We ran r²SCAN+rVV10 on FGaN (C2/m, monoclinic) and found that its volume of the conventional unit cell (Z = 4) is 230.0 Å³.